KCoSe2 in R3m by r²SCAN (remark: without LO-TO splitting) -> highest zone-center phonon frequency 272 cm-1